First-principles data

crystal & space group & system & theory & remark & result & observed \\
\hline
Ba2Ca(HPO4)2(H2PO4)2 & P21/c & (011) surface, ending in H (out of BaHO2) over BaO2 (out of BaHO2) and HO, from the bulk band edges & HSE & - & surface ionization potential (IP) 7.50 eV & - \\
orthorhombic LiB$_6$C & Amm2 & (011)-oriented surface, outermost layer B, subsurface 2 B and Li, from the bulk band edges & r²SCAN & - & surface ionization potential (IP) 5.83 eV & - \\
In2TeSe & - & sheet & GGA-PBEsol & doubtful & ionization potential (IP) 5.61 eV & - \\
orthorhombic Ba$_3$PtS$_2$ & Immm & (001)-oriented surface, outermost layer a half-occupied layer of BaPt, subsurface BaS, from the bulk band edges & r²SCAN+rVV10 & - & surface ionization potential (IP) 4.34 eV & - \\
rhombohedral ZnIn$_2$SnO$_6$ & R3 & (11$\bar{2}$0)-oriented surface, outermost layer O, subsurface O, O and ZnIn$_2$Sn, from the bulk band edges & HSE & - & surface ionization potential (IP) 8.56 eV & - \\
monoclinic C$_2$H$_7$FeO$_8$P & P2$_1$/c & (010)-oriented surface, outermost layer H, subsurface O, from the bulk band edges & r²SCAN+U+rVV10 & - & surface ionization potential (IP) 5.07 eV & - \\
rhombohedral Ba$_3$CaRuO$_6$ & R$\bar{3}$c & (10$\bar{1}$1)-oriented surface, outermost layer O, subsurface BaCa, from the bulk band edges & r²SCAN & - & surface ionization potential (IP) 1.90 eV & - \\
orthorhombic La$_3$InTe$_6$ & Cmc2$_1$ & (110)-oriented surface & r²SCAN & - & surface ionization potential (IP) 4.77 eV & - \\
triclinic CsSnS$_3$ & P$\bar{1}$ & (110)-oriented surface, 14.4 Å thick & r²SCAN+rVV10+SOC & - & surface ionization potential (IP) 5.42 eV & - \\
RbSbTe2 & R3m & (11-20) surface, 6.7 Å film & r²SCAN & - & surface ionization potential (IP) 4.17 eV & - \\
orthorhombic Sr$_2$SiO$_4$ & - & (100)-oriented surface, outermost layer a half-occupied layer of Sr$_2$O$_2$, subsurface Sr, O, 2 O, Si, Si, 2 O, O, Sr and Sr$_2$O$_2$, from the bulk band edges & r²SCAN & - & surface ionization potential (IP) 4.42 eV & - \\
trigonal LaPdSbO$_6$ & P$\bar{3}$1c & (10$\bar{1}$0)-oriented surface, outermost layer a half-occupied layer of La$_2$O$_4$, subsurface PdSb, from the bulk band edges & HSE & - & surface ionization potential (IP) 7.06 eV & - \\
tetragonal Ba$_3$GeO$_5$ & P4/ncc & (100)-oriented surface, outermost layer Ba, subsurface O, from the bulk band edges & HSE & - & surface ionization potential (IP) 2.73 eV & - \\
monoclinic AuAsO$_4$ & C2/c & (10$\bar{1}$)-oriented surface, outermost layer O, subsurface O and AuAs, from the bulk band edges & r²SCAN & - & surface ionization potential (IP) 8.48 eV & - \\
monoclinic LaZnB$_5$O$_{10}$ & P2$_1$/c & (001)-oriented surface, outermost layer BO (out of BO$_2$), subsurface O (out of BO$_2$) and B, from the bulk band edges & r²SCAN & - & surface ionization potential (IP) 7.50 eV & - \\
Ba2CoGe2O7 & P-421m & (101) surface, ending in O (out of GeO) over Ba, 2 O, Ge (out of GeO) and CoO, from the bulk band edges & r²SCAN+U & - & surface ionization potential (IP) 4.63 eV & - \\
C34H18O20Sr5 & P-1 & (001) surface, ending in 2 H over half a plane of H, 2 C and 2 C, from the bulk band edges & HSE & - & surface ionization potential (IP) 6.25 eV & - \\
Mg2GaVN4 & Pmn21 & (010) surface, ending in Mg2N2 over GaVN, from the bulk band edges & r²SCAN & - & surface ionization potential (IP) 4.86 eV & - \\
Ca2BeSi2O7 & P-421m & (100) surface, ending in CaO over SiO, from the bulk band edges & HSE & - & surface ionization potential (IP) 5.62 eV & - \\
orthorhombic BaCaCdAsBi & Cmc2$_1$ & (100)-oriented surface, 9.1 Å thick & SG4 & - & surface ionization potential (IP) 3.53 eV & - \\
orthorhombic K$_2$AgBi & Cmcm & (100)-oriented surface, outermost layer K, subsurface AgBi, from the bulk band edges & r²SCAN+rVV10 & - & surface ionization potential (IP) 2.28 eV & - \\
rhombohedral PdZrF$_6$ & R$\bar{3}$ & (10$\bar{1}$1)-oriented surface, outermost layer a half-occupied layer of Pd, subsurface F, from the bulk band edges & r²SCAN & - & surface ionization potential (IP) 8.33 eV & - \\
trigonal Ag$_2$HfCl$_6$ & P$\bar{3}$1m & isolated sheet, 2 ML & LDA & - & surface ionization potential (IP) 7.07 eV & - \\
hexagonal Mg$_3$ReH$_7$ & P6$_3$/mmc & (11$\bar{2}$0)-oriented surface, outermost layer a half-occupied layer of H, subsurface Mg$_3$ReH$_3$, from the bulk band edges & HSE & - & surface ionization potential (IP) 5.54 eV & - \\
monoclinic Cu$_2$O & C2/m & (100)-oriented surface & r²SCAN+U+rVV10 & - & surface ionization potential (IP) 4.89 eV & Cu2O (Pn-3m): surface ionisation energy = 5.15 eV (photoemission threshold) \\
triclinic AgMgF$_5$ & P$\bar{1}$ & (1$\bar{1}$0)-oriented surface & r²SCAN & - & surface ionization potential (IP) 9.08 eV & - \\
wurtz-stannite Li$_2$CdSiS$_4$ & - & (010)-oriented surface, outermost layer Li$_2$S$_2$, subsurface S, from the bulk band edges & HSE & - & surface ionization potential (IP) 6.64 eV & - \\
cubic RbCdF3 & Pm-3m & (210) surface, ending in half a plane of RbF over CdF2, from the bulk band edges & HSE & - & surface ionization potential (IP) 7.25 eV & - \\
rhombohedral Te$_2$As$_2$Se & R$\bar{3}$m & isolated sheet, 1 ML & r²SCAN+D3(BJ) & - & surface ionization potential (IP) 4.98 eV & - \\
trigonal PbAl$_2$ZrO$_6$ & P$\bar{3}$m1 & (11$\bar{2}$0)-oriented surface, 5.2 Å thick & GGA-PBEsol & - & surface ionization potential (IP) 4.60 eV & - \\
MgZnTe2 & I-42d & (101) surface, ending in half a plane of Te over Mg, from the bulk band edges & r²SCAN+rVV10 & - & surface ionization potential (IP) 5.93 eV & - \\
orthorhombic Li$_5$NBr$_2$ & Immm & (100)-oriented surface, outermost layer Li$_5$NBr$_2$, subsurface Li$_5$NBr$_2$, from the bulk band edges & HSE & - & surface ionization potential (IP) 4.87 eV & - \\